First-principles data

Formula & Symmetry & Theory & Remark & Result \\
\hline
rhombohedral ordered PbS0.5Se0.5 & #166 & PBE & - & unit-cell volume (hexagonal axes, 12 atoms) 341.1 Å³; volume per atom 28.42 Å³ \\
hexagonal Y2CS & #194 & PET-MAD-S 1.6 (machine-learned potential) & - & unit-cell volume 154.5 Å³; number of formula units Z 2 \\
FeSe & P63/mmc & rev-vdW-DF2 & - & unit-cell volume 61.27 Å³; number of atoms in the cell 4 \\
orthorhombic CuIrNi6 & #65 & r2SCAN & - & unit-cell volume (Z = 2) 178.9 Å³ \\
monoclinic Al2GaSb3 & #9 & PBEsol & - & unit-cell volume (24 atoms) 698.0 Å³; volume per atom 29.08 Å³ \\
rhombohedral GaScZn2S5 & #160 & optB86b-vdW & - & unit-cell volume (hexagonal axes, Z = 3) 553.0 Å³; volume per atom 20.48 Å³ \\
monoclinic Sn3S4 & #12 & r2SCAN+rVV10 & - & unit-cell volume (14 atoms) 338.5 Å³ \\
PtPb3Se3Te & P4/mmm & PBEsol & - & unit-cell volume 209.1 Å³; number of formula units Z 1; volume per atom 26.14 Å³ \\
tetragonal MgLiNaS2 & #119 & PET-OMAD-S (machine-learned potential) & - & unit-cell volume 201.1 Å³; number of atoms in the cell 10 \\
triclinic Mn8Sb16O33 & #1 & r2SCAN+U & - & unit-cell volume (57 atoms) 910.9 Å³ \\
tetragonal Hf2Ba2O5S & #139 & SevenNet-0 (machine-learned potential) & - & unit-cell volume (20 atoms) 328.9 Å³ \\
rhombohedral Ga13Ge2 & #166 & PBE & - & unit-cell volume (hexagonal axes, 45 atoms) 1102 Å³ \\
orthorhombic CuGd2CsS4 & #63 & r2SCAN+rVV10 & - & unit-cell volume (32 atoms) 781.4 Å³; volume per atom 24.42 Å³ \\
AlB3N4 & R3m & PET-MAD-S 1.6 (machine-learned potential) & - & unit-cell volume (hexagonal axes) 167.8 Å³; number of formula units Z 3; volume per atom 6.992 Å³ \\
orthorhombic MoWNb2O8 & #65 & r2SCAN+D3(BJ) & - & unit-cell volume 275.9 Å³; number of formula units Z 2 \\
monoclinic Hf2W3Si10 & #12 & PBE & - & unit-cell volume 437.6 Å³; number of atoms in the cell 30 \\
CuAu-ordered InCuTe2 & #115 & r2SCAN & - & unit-cell volume 121.4 Å³; number of formula units Z 1 \\
cubic CuCa4 & #221 & r2SCAN-L & - & unit-cell volume 181.5 Å³; number of atoms in the cell 5; volume per atom 36.29 Å³ \\
monoclinic SnBeAsP & #9 & r2SCAN & - & unit-cell volume (Z = 4) 336.3 Å³ \\
chalcostibite CuSbS2 & #62 & PBEsol & - & unit-cell volume 320.6 Å³; number of formula units Z 4; volume per atom 20.04 Å³ \\
hexagonal MgTi & #187 & PBEsol & - & unit-cell volume (2 atoms) 37.09 Å³; volume per atom 18.55 Å³ \\
C14 Laves phase Re2Zr & - & PBE & - & unit-cell volume (Z = 4) 210.7 Å³; volume per atom 17.56 Å³ \\
rhombohedral MgSiS3 & #148 & PBEsol & - & unit-cell volume (hexagonal axes) 527.8 Å³; number of atoms in the cell 30 \\
cubic CoSbS & #198 & PBE & - & unit-cell volume 199.6 Å³; number of atoms in the cell 12; volume per atom 16.63 Å³ \\
Ti5C4N & Immm & PET-OMat-S (machine-learned potential) & - & unit-cell volume 201.4 Å³; number of formula units Z 2 \\
Ta2Mo9 & P-1 & PBEsol & doubtful: it relaxed to a cell whose proportions differ from the given one's by over 8% & unit-cell volume 172.6 Å³; number of formula units Z 1 \\
orthorhombic LaB2C6 & #47 & r2SCAN & - & unit-cell volume 102.1 Å³; number of atoms in the cell 9 \\
MgB2HfO6 & R-3 & MACE-MPA-0 (machine-learned potential) & - & unit-cell volume (hexagonal axes, 30 atoms) 302.0 Å³ \\
Pd2CoNi4 & Imm2 & PBEsol & - & unit-cell volume 164.0 Å³; number of atoms in the cell 14 \\
orthorhombic PtO2 & #62 & r2SCAN & - & unit-cell volume 282.5 Å³; number of formula units Z 8 \\
monoclinic ordered Hf0.5Zr0.5S1.25Te0.75 & #6 & r2SCAN+D3(BJ)-ATM & - & unit-cell volume (12 atoms) 316.6 Å³; volume per atom 26.38 Å³ \\
C11b Al2Fe & - & r2SCAN & - & unit-cell volume (Z = 2) 75.90 Å³ \\